Calculated properties

La2AgAuSn2 (P3m1, #156) by r²SCAN -> number of 5d electrons per lanthanum atom in filled states 2.1, occupied La 5d band center relative to the Fermi level -2.71 eV, number of 4f electrons per lanthanum atom in filled states 0.2, occupied La 4f band center relative to the Fermi level -2.08 eV, number of 4d electrons per silver atom in filled states 9.7, occupied Ag 4d band center relative to the Fermi level -5.44 eV
V(CN2)F (Cmcm, #63) by r2SCAN+rVV10 -> number of 3d electrons per vanadium atom in filled states 3.2, VBM-referenced center of mass of the occupied V 3d partial DOS -2.60 eV, number of 2p electrons per carbon atom in filled states 1.8, VBM-referenced center of mass of the occupied C 2p partial DOS -6.15 eV, number of 2p electrons per nitrogen atom in filled states 3.9, VBM-referenced center of mass of the occupied N 2p partial DOS -5.10 eV
V12IrGe3 (Pmmm, #47) by r²SCAN -> number of 4p electrons per germanium atom in filled states 3.3, occupied Ge 4p band center relative to the Fermi level -3.74 eV
Na2AgMgF6 (P2_1/c, #14) by r²SCAN -> number of 4d electrons per silver atom in filled states 9.3, VBM-referenced center of mass of the occupied Ag 4d partial DOS -2.23 eV, number of 2p electrons per fluorine atom in filled states 5.8, VBM-referenced center of mass of the occupied F 2p partial DOS -2.55 eV
KHgIBr2 (P2_1/m, #11) by r2SCAN+rVV10 -> number of 4p electrons per bromine atom in filled states 5.6, VBM-referenced center of mass of the occupied Br 4p partial DOS -1.39 eV
Rh3ZnAl2 (P4/mmm, #123) by r²SCAN -> number of 4d electrons per rhodium atom in filled states 8.6, occupied Rh 4d band center relative to the Fermi level -2.78 eV, number of 3d electrons per zinc atom in filled states 10, occupied Zn 3d band center relative to the Fermi level -7.06 eV, number of 3p electrons per aluminum atom in filled states 2.1, occupied Al 3p band center relative to the Fermi level -4.29 eV
C15H12ClNO2 (C2, #5) by r2SCAN+rVV10 -> number of 2p electrons per carbon atom in filled states 2.7, VBM-referenced center of mass of the occupied C 2p partial DOS -4.71 eV, number of 1s electrons per hydrogen atom in filled states 0.7, VBM-referenced center of mass of the occupied H 1s partial DOS -5.52 eV, number of 2p electrons per oxygen atom in filled states 4.5, VBM-referenced center of mass of the occupied O 2p partial DOS -3.67 eV
Ba2ZnSe2F2 (P-4m2, #115) by r²SCAN -> number of 2p electrons per fluorine atom in filled states 5.7, VBM-referenced center of mass of the occupied F 2p partial DOS -4.53 eV
Pd2RhTe4 (C2/m) by r²SCAN -> number of 5p electrons per tellurium atom in filled states 4.1, occupied Te 5p band center relative to the Fermi level -3.81 eV
BaPd2PtIn4 (R-3m, #166) by r²SCAN -> number of 5p electrons per barium atom in filled states 5.9, occupied Ba 5p band center relative to the Fermi level -13.99 eV, number of 4d electrons per palladium atom in filled states 9.4, occupied Pd 4d band center relative to the Fermi level -3.05 eV, number of 5d electrons per platinum atom in filled states 9.1, occupied Pt 5d band center relative to the Fermi level -3.48 eV
Ba2AgGaSe5 (Cmc21) by r2SCAN+rVV10 -> number of 4d electrons per silver atom in filled states 9.9, VBM-referenced center of mass of the occupied Ag 4d partial DOS -4.10 eV, number of 5p electrons per barium atom in filled states 6.0, VBM-referenced center of mass of the occupied Ba 5p partial DOS -13.29 eV, number of 4s electrons per gallium atom in filled states 1.1, VBM-referenced center of mass of the occupied Ga 4s partial DOS -7.84 eV
PbYF7 (P2_1, #4) by r²SCAN -> number of 2p electrons per fluorine atom in filled states 5.5, VBM-referenced center of mass of the occupied F 2p partial DOS -1.48 eV